Computed values

r²SCAN+rVV10 predicts that Ac₂GeCl₂ (space group P-3m1) (at 300 kelvin) has a cubic forces at classical thermal displacements percent of harmonic of 20, a four phonon percent of heat carrying phonons scattering of 6 and a tunnelling percent of conductivity of 3.
DFT (r2SCAN) gives Li2MnNpS4 (space group P2/m) a mean electron effective mass of 7.40 m_e.
DFT (r2SCAN) gives a (0 0 1)-oriented surface of YCuOBr₂ (space group P4/nmm) a surface energy of 0.03 J/m2.
DFT (r2SCAN) gives a (1 0 0)-oriented surface of magnesium scandium selenide spinel (terminated by half a plane of Mg, with 2 Se beneath, from the bulk band edges) a surface ionization energy of 5.86 eV.
DFT (r2SCAN) gives Zr₃Zn₂ (space group C2/m) a states at the Fermi level of 0.61 per eV per atom.
r²SCAN+rVV10 with HSE06 band edges gives P-1 HfZrO₄(001) [baddeleyite (001)] on a P2₁/m HfS₃(001) substrate a valence offset (film less substrate) of -1.16 eV and a conduction offset (film less substrate) of 2.27 eV.
DFT (r2SCAN) gives TaCo2 (space group Fd-3m) (-0.75% biaxial strain in the (001) plane) a calculated band gap of 0.00 eV.
DFT (r2SCAN) gives AmP₂O₇ (space group Pca2₁) an other spins edge below the valence band top of 0.58 eV and an other spins edge above the conduction band bottom of 2.05 eV.
DFT (r2SCAN) predicts that Ti₁₀CoAs₅ (space group I422) has a shear modulus of 80.4 GPa, a Young's modulus of 204 GPa, a Poisson ratio of 0.27, a density of 6.16 g/cm³, a hydrostatic bulk modulus of 146 GPa and a universal anisotropy index of 0.51.
DFT (LDA) predicts that ordered Cd₄.₅Zn₆.₅AlO₁₂ (space group P3) (two widely spaced dopants) (remark: doubtful) has a net spin moment of the cell of 0.000 μB.
r²SCAN+rVV10 gives Ag2CuUCl8 (space group P2/m) a sizes of spin moments (with spin-orbit coupling, Cu) of 0.35 μB and a sizes of spin moments (with spin-orbit coupling, U) of 1.51 μB.
hybrid DFT (HSE06) gives copper on an interstitial interface site of a NiSi(101) film on Si(111) (at a coverage of 1.95 × 10¹⁴ atoms cm⁻²) (remark: another sort of site lies lower; a lone dopant may differ; an idealized interface; the same calculation in r2SCAN failed its lab check) an electron barrier of 0.65 eV and a hole barrier of 0.51 eV.